Computed values

[r2SCAN meta-GGA] Ti2Fe12P7 in P-6, No. 174: electrons per atom (filled shells, Ti 3d) = 3.0, band centre from the Fermi level (filled shells, Ti 3d) = -2.27 eV, electrons per atom (filled shells, Fe 3d) = 6.9, band centre from the Fermi level (filled shells, Fe 3d) = -2.41 eV, electrons per atom (filled shells, P 3p) = 3.8, band centre from the Fermi level (filled shells, P 3p) = -5.53 eV
[r2SCAN meta-GGA] KC2O2N7 in P2_1/c, No. 14: electrons per atom (filled shells, K 3p) = 6.0, band centre from the valence band top (filled shells, K 3p) = -11.59 eV, electrons per atom (filled shells, C 2p) = 2.1, band centre from the valence band top (filled shells, C 2p) = -5.69 eV, electrons per atom (filled shells, O 2p) = 4.4, band centre from the valence band top (filled shells, O 2p) = -3.60 eV
[r2SCAN meta-GGA] Sc4RhPd2Au in R-3m, No. 166: electrons per atom (filled shells, Sc 3d) = 1.8, band centre from the Fermi level (filled shells, Sc 3d) = -2.44 eV, electrons per atom (filled shells, Rh 4d) = 8.4, band centre from the Fermi level (filled shells, Rh 4d) = -2.74 eV, electrons per atom (filled shells, Pd 4d) = 9.3, band centre from the Fermi level (filled shells, Pd 4d) = -3.63 eV
[r2SCAN meta-GGA] GdNiSb in F-43m: electrons per atom (filled shells, Sb 5s) = 1.5, band centre from the valence band top (filled shells, Sb 5s) = -9.73 eV, electrons per atom (filled shells, Sb 5p) = 3.7, band centre from the valence band top (filled shells, Sb 5p) = -3.05 eV
[r2SCAN meta-GGA] CaNi2Cu4 in I4/mmm, No. 139: electrons per atom (filled shells, Ni 3d) = 9.0, band centre from the Fermi level (filled shells, Ni 3d) = -1.45 eV, electrons per atom (filled shells, Cu 3d) = 9.8, band centre from the Fermi level (filled shells, Cu 3d) = -3.01 eV
[r²SCAN+rVV10] C12H11N5O2S in P-1: electrons per atom (filled shells, C 2p) = 2.6, band centre from the valence band top (filled shells, C 2p) = -5.58 eV, electrons per atom (filled shells, H 1s) = 0.6, band centre from the valence band top (filled shells, H 1s) = -6.40 eV, electrons per atom (filled shells, O 2p) = 4.0, band centre from the valence band top (filled shells, O 2p) = -5.60 eV
[r2SCAN meta-GGA] CaLa3VO8 in Cmcm, No. 63: electrons per atom (filled shells, O 2p) = 4.8, band centre from the valence band top (filled shells, O 2p) = -1.97 eV
[r²SCAN+rVV10] ordered Ba0.5Sr1.5Pt in C2/m, No. 12: electrons per atom (filled shells, Ba 5p) = 6.0, band centre from the Fermi level (filled shells, Ba 5p) = -13.96 eV, electrons per atom (filled shells, Pt 5d) = 9.6, band centre from the Fermi level (filled shells, Pt 5d) = -2.86 eV
[r2SCAN meta-GGA] CaFeSi3 in I4mm, No. 107: electrons per atom (filled shells, Fe 3d) = 7.2, band centre from the Fermi level (filled shells, Fe 3d) = -1.64 eV, electrons per atom (filled shells, Si 3p) = 3.0, band centre from the Fermi level (filled shells, Si 3p) = -3.59 eV
[r2SCAN meta-GGA] CrGe in P2_13, No. 198: electrons per atom (filled shells, Cr 3d) = 5.1, band centre from the Fermi level (filled shells, Cr 3d) = -2.25 eV, electrons per atom (filled shells, Ge 4s) = 1.4, band centre from the Fermi level (filled shells, Ge 4s) = -8.99 eV, electrons per atom (filled shells, Ge 4p) = 2.8, band centre from the Fermi level (filled shells, Ge 4p) = -3.91 eV
[r2SCAN meta-GGA] TiNiRhCu in Pmmm, No. 47: electrons per atom (filled shells, Cu 3d) = 9.7, band centre from the Fermi level (filled shells, Cu 3d) = -3.66 eV
[r2SCAN meta-GGA] PaHg in P-6m2, No. 187: electrons per atom (filled shells, Pa 6d) = 3.3, band centre from the Fermi level (filled shells, Pa 6d) = -1.94 eV, electrons per atom (filled shells, Pa 5f) = 1.6, band centre from the Fermi level (filled shells, Pa 5f) = -0.87 eV, electrons per atom (filled shells, Hg 5d) = 9.9, band centre from the Fermi level (filled shells, Hg 5d) = -7.58 eV